With r2SCAN meta-GGA, we obtain for lithium scandium chloride (LiScCl3) (Fddd) a magnetic moment per formula unit of 0.00 μB.